DFT results

[DFT-r2SCAN] orthorhombic KCuHfS3 (Cmcm), absolute temperature 300 K: median phonon MFP for thermal transport = 16 nm, median group velocity of heat-carrying phonons = 2.3 km/s, median lifetime of heat-carrying phonons = 7.1 ps
[DFT-PBEsol] monoclinic AgPbBi (C2/m): shear modulus (VRH average) = 14.11 GPa, Hill-averaged Young's modulus = 39.26 GPa, νH = 0.391, longitudinal sound velocity vl (polycrystalline) = 2.743 km/s, polycrystalline transverse sound velocity = 1.161 km/s, ΘD (elastic) = 129.2 K
[DFT-r2SCAN] cubic Zn3BeTe4 (P-43m), Te 3d core level, reference: NiTe2, in space group 164: binding energy EB (E_VBM = 0) = 572.38 eV, core-level shift = -0.24 eV, initial-state component of the XPS chemical shift = -1.31 eV, BE shift due to core-hole screening = 1.07 eV
[DFT-r2SCAN] Hf6FeZn2 (P-62m): worst-axis ρ0λ = 28.4 ×10⁻¹⁶ Ω m²
[DFT-r2SCAN] tetragonal CuAuZn2 (I-4m2): L* value = 88, color coordinate a* = 1, b* value = 7, chroma in the CIE L*a*b* colour space = 7
[DFT-r2SCAN] monoclinic BaSiO3 (C2/c), absolute temperature 300 K: median phonon MFP for thermal transport = 47 nm, median group velocity of heat-carrying phonons = 2.5 km/s, median lifetime of heat-carrying phonons = 17 ps
[r²SCAN+rVV10 with HSE06 band edges] C2/c Bi2Se3O10(100) on Fm-3m SrF2(111): valence band lineup (film measured from the substrate) = 1.16 eV, conduction band lineup (film measured from the substrate) = -3.21 eV
[r²SCAN+U+rVV10] trigonal InVSbF6 (P3): net magnetic moment μ = 0.3 μ_B/atom